{"formula": "BaBiS2F", "sg": "P4/nmm, tetragonal", "xc": "PBE+D3(BJ)", "unit-cell volume [Å³]": 245.1, "number of atoms in the cell": 10}
{"formula": "α-TiAu", "xc": "DFT-r2SCAN", "unit-cell volume (4 atoms) [Å³]": 67.32}
{"formula": "MnThTe3", "sg": "Cmcm, orthorhombic", "xc": "DFT-r2SCAN", "unit-cell volume (Z = 4) [Å³]": 600.8}
{"formula": "NiSn2", "sg": "I4/mcm, tetragonal", "xc": "DFT (LDA)", "unit-cell volume (Z = 4) [Å³]": 216.9}
{"formula": "Mn2FeO3F", "sg": "R-3m, rhombohedral", "xc": "r²SCAN+U", "unit-cell volume (hexagonal axes) [Å³]": 494.3, "number of atoms in the cell": 42}
{"formula": "KAg2PSe4", "sg": "I-42m, tetragonal", "xc": "HSEsol", "unit-cell volume (Z = 2) [Å³]": 405.5}
{"formula": "MgZnO2", "sg": "R-3m", "xc": "DFT-PBEsol", "unit-cell volume (hexagonal axes) [Å³]": 114.5, "number of atoms in the cell": 12}
{"formula": "L12 TiIr3", "sg": "Pm-3m", "xc": "DFT-r2SCAN", "unit-cell volume [Å³]": 57.12, "number of formula units Z": 1}
{"formula": "WTaAg2", "sg": "Imm2, orthorhombic", "xc": "EAM (force field)", "unit-cell volume (Z = 2) [Å³]": 138.5}
{"formula": "MnFe2CoNi2", "sg": "P4mm", "xc": "PET-OMat-S (machine-learned potential)", "unit-cell volume (6 atoms) [Å³]": 66.01}
{"formula": "Ba7Sb3O2", "sg": "I4/mmm", "xc": "r²SCAN+rVV10", "unit-cell volume [Å³]": 813.4, "number of formula units Z": 2, "volume per atom [Å³]": 33.89}
{"formula": "CoSbS", "sg": "P213", "xc": "PW91", "unit-cell volume (12 atoms) [Å³]": 203.0, "volume per atom [Å³]": 16.91}